DFT results

formula & symmetry & case & method & remark & result \\
\hline
Ba2MgAu3Al4 & P-4m2 & - & r2SCAN & - & magnitude of the Mg quadrupole coupling constant 3.65 MHz; frequency of the uppermost Mg NQR line 1.10 MHz \\
Li6GeSbS2 & I4/mmm & - & vdW-DF3-opt2 & - & volumetric mass density 2.95 g/cm3; E_hull (compound itself excluded from the hull) 115 meV atom⁻¹; DOS at the Fermi level 0.16 per eV per atom \\
AgAlSe2(110)/AgGaSe2(110) interface, lattice match 3 & - & - & r²SCAN+rVV10 & this method missed its lab check & valence band offset (AgAlSe2 relative to AgGaSe2) -0.28 eV; conduction band offset (AgAlSe2 relative to AgGaSe2) 0.67 eV \\
Ga2ZnGeN4 & I-42m & magnesium replacing gallium (Mg_Ga) & the study of a defect (r²SCAN, against HSE06's band edges, with one trapped carrier's self-interaction removed) & - & ΔHf of the defect at EF = E_VBM + Eg/2 in its most favorable growth limit 1.26 eV \\
TiEuN2 & Pmmn & - & HSE06 & - & calculated E_gap 0.00 eV \\
GaBa & R-3m & - & r2SCAN & - & E_form -0.48 eV/atom \\
CuAu(101) on BaF2(110) (fluorite structure) & - & - & r²SCAN+rVV10 & this method failed a lab check: a work of adhesion's change between two substrates & W_sep 0.41 J/m2; interfacial work of adhesion (bounded above by 2γ of the metal) 0.41 J/m2; equilibrium wetting angle θeq 135 degrees \\
BiLi3Te & P4/nmm & - & r²SCAN+rVV10 & - & net magnetization 0.00 Bohr magnetons per atom \\
IrNi3Cr & P2_1/m & - & r2SCAN & - & principal EFG component Vzz at the Cr site -1.65 ×10²¹ V/m²; asymmetry parameter of the electric field gradient at Cr 0.28; magnitude of the Cr quadrupole coupling constant 5.97 MHz; frequency of the uppermost Cr NQR line 3.02 MHz \\
Zn3CrN4 & Pmn21 & - & r2SCAN & - & static dielectric constant ε0 17.0 \\
BeCu2SiSe4 & I-42m & - & r2SCAN & - & energy above the hull (EAH) 37 meV atom⁻¹; E_coh per atom 3.77 eV/atom; volumetric mass density 5.06 g/cm3 \\
Ti4WRu3 & P4/mmm & - & r2SCAN & - & E_form -0.62 eV/atom \\
Ti2Pb3O7 & I4/mmm & - & r²SCAN with spin–orbit coupling & - & Sa (undoped, 900 K) 92 μV/K; undoped thermopower at 900 K with ∇T along c 1159 μV/K \\
KCsGeS3 & C2/m & - & r²SCAN+rVV10 & - & atomic volume 30.2 Å³/atom \\
CuGaS2(110) covered by Sr3BiN(110) & - & - & r²SCAN+rVV10 & - & W_sep 1.09 J/m2; d_min (film–substrate) 1.86 Å; dipole-induced potential shift at the interface -3.00 eV \\
In7N3P3As & Cm & lead replacing indium (Pb_In) (site 3 of 7), 1 in 14 & PBEsol & doubtful: it relaxed to a cell whose proportions differ from the given one's by over 8% & substitution energy 1.41 eV \\
ordered Ir2Ge0.5Si0.5 & P4/mmm & on the lattice of Ni4GeSi & r2SCAN & - & mean NN distance 2.296 Å; mean Ir-site bond distance (CN = 9) 2.483 Å \\
Sr2Au6Si & Fm-3m & - & r2SCAN & - & ε2^inter(0.5 eV) 55; ε2^inter(0.75 eV) 34; ε2^inter(1 eV) 33; ε2^inter(1.25 eV) 21; ε2^inter(1.5 eV) 11; ε2^inter(2 eV) 16 \\
Ti2Ba3Se6 & I4/mmm & - & MACE-MPA-0 (machine-learned potential) & - & lowest ω_opt(Γ) (< 0 if imaginary) 34.12 cm^-1 \\
Rh(001) on La2SiO5(−101) (X1 oxyorthosilicate structure) & - & - & r²SCAN+rVV10 with HSE06 band edges & - & ΦBn 3.07 eV \\
Y3Te2S & P-3m1 & - & vdW-DF-cx & - & E_form -1.63 eV/atom \\
CaHOBr & P63mc & on the lattice of SrHOBr & PET-OMAD-S (machine-learned potential) & - & lowest ω_opt(Γ) (< 0 if imaginary) 36.46 cm^-1 \\
AgNa2KO2 & Pnnm & - & r2SCAN & - & electron effective mass 1.00 m_0 \\
ordered LaPd2SbAs0.5P0.5 & P-4m2 & 1 + 1 superlattice & OFR2 & doubtful: it includes the strain energy of another functional's geometry & E_form -0.99 eV/atom \\
Fe2Sc2Pa & Immm & - & r2SCAN & - & Fermi-level density of states 0.56 per eV per atom \\
Ta5GeSi2 & I4/mcm & - & r2SCAN & - & principal EFG component Vzz at the Ge site 4.63 ×10²¹ V/m²; asymmetry parameter of the electric field gradient at Ge 0.00; magnitude of the Ge quadrupole coupling constant 22.0 MHz; frequency of the uppermost Ge NQR line 3.66 MHz; principal EFG component Vzz at the Si site 2.28 ×10²¹ V/m²; asymmetry parameter of the electric field gradient at Si 0.49 \\
CeRuPO & P4/nmm & - & r2SCAN & - & Ce 5d orbital occupancy per atom 1.6; normalized first moment of the occupied Ce 5d projected density of states about EF -4.50 eV; Ce 4f orbital occupancy per atom 1.1; normalized first moment of the occupied Ce 4f projected density of states about EF -1.11 eV; Ru 4d orbital occupancy per atom 7.5; normalized first moment of the occupied Ru 4d projected density of states about EF -2.96 eV \\
LiRbTe & F-43m & - & r²SCAN+rVV10 & - & E_form -0.94 eV/atom \\
NbSeSCl2 & P-1 & - & r²SCAN+rVV10 & - & electron effective mass 1.60 m_0 \\
PtFe3Sb8 & P2/m & - & r2SCAN & - & d ln M/d ln V 3.76; B 62.0 GPa \\
ZnHgMgSe3 & P3m1 & - & MACE-MPA-0 (machine-learned potential) & - & lowest ω_opt(Γ) (< 0 if imaginary) 28.99 cm^-1 \\
LiNb2B6 & P6/mmm & - & r²SCAN+rVV10 & - & calculated E_gap 0.00 eV \\